Computed values

- AgHgO4V in C2, no. 5: DFT (r2SCAN) mh* along c 1.1 m_e, mh* along b 2.6 m_e, mh* (⊥ bc plane) 39 m_e